Simulation summary

Calculations on TiMn2Co6Si3 (titanium manganese cobalt silicide) (Immm) with r2SCAN meta-GGA yield a total magnetic moment of 12.0 μB/formula unit. With r²SCAN+rVV10, we obtain for Ta5Sb4 (I4/m) a magnetic moment of 0.00 μB/formula unit. With DFT-LDA, we obtain for Fe3Al2Ge (iron aluminum germanide) (P-3m1) (remark: other calculations of this phase find no net moment) a total magnetic moment per formula unit of 1.01 μB. With DFT (PBE), we obtain for AgLuS2 (I41md) a total magnetic moment of 0.00 μB/formula unit. Calculations on RbNiScF6 (rubidium nickel scandium fluoride) (Imma) with r²SCAN+U yield a total magnetic moment per formula unit of 0.00 μB. Calculations on BiGaSe3 (bismuth gallium selenide) (Ama2) with vdW-DF3-opt2 yield a total spin moment per formula unit of 0.00 μB. Calculations on LiZrS2 (lithium zirconium sulfide) (R-3m) with r²SCAN+rVV10 yield a total magnetic moment of 0.00 μB per formula unit. Calculations on K2OsBr6 (Fm-3m) with r2SCAN meta-GGA yield a magnetic moment of 2.00 μB per formula unit. Calculations on Sr2MgIF5 (C2/m) with r2SCAN meta-GGA yield a magnetic moment per formula unit of 0.00 μB. With r2SCAN meta-GGA, we obtain for Cs3Mn3GaAsF9 (C222) a magnetic moment of 0.00 μB/formula unit. Calculations on ScMn2 Laves phase with optB86b-vdW (remark: in its own antiferromagnetic order) yield a magnetic moment of 0.00 μB/formula unit. With r²SCAN+rVV10, we obtain for TeSeO4 (P2_1) a total spin moment of 0.00 μB per formula unit. Calculations on Pd2AgH2 (palladium silver hydride) (I4/mmm) with r2SCAN meta-GGA yield a total magnetic moment of 0.00 μB/formula unit. With r²SCAN+rVV10, we obtain for D019 MgCd3 (P63/mmc) a net moment per formula unit of 0.00 μB. With r2SCAN meta-GGA, we obtain for NiGe6 (R-3m) a net magnetic moment of 0.00 μB/formula unit. With optB86b-vdW, we obtain for La(CN2)F (Cmcm) a magnetic moment of 0.00 μB/formula unit.